First-principles data

r²SCAN with HSE06 band edges run on smithsonite (zinc(II) carbonate) (R-3c), point defect O_i finished: unpaired-electron count n_unp at a net charge of +1 = 1, unpaired-electron count n_unp at a net charge of 0 = 0.00, unpaired-electron count n_unp at a net charge of -1 = 1, unpaired-electron count n_unp at a net charge of -2 = 0.00
r²SCAN with HSE06 band edges run on Li2MgBr4 (Cmmm), point defect Se_Br, Wyckoff 4j, x = 0, y = 0.26, z = 0.5 finished: unpaired-electron count n_unp at a net charge of +3 = 0.00, unpaired-electron count n_unp at a net charge of +1 = 0.00, unpaired-electron count n_unp at a net charge of 0 = 1, unpaired-electron count n_unp at a net charge of -1 = 0.00
r²SCAN+rVV10 with HSE06 band edges run on C14H14N12O6Zn (P-1), point defect Vac_H, Wyckoff site 2i, x = 0.1, y = 0.56, z = 0.29 finished: unpaired-electron count n_unp at a net charge of +1 = 0.00, unpaired-electron count n_unp at a net charge of 0 = 1, unpaired-electron count n_unp at a net charge of -1 = 0.00
r²SCAN with HSE06 band edges run on K2(OH)Br (P21/m), point defect Cl_O finished: unpaired-electron count n_unp at a net charge of +1 = 0.00, unpaired-electron count n_unp at a net charge of 0 = 1, unpaired-electron count n_unp at a net charge of -1 = 0.00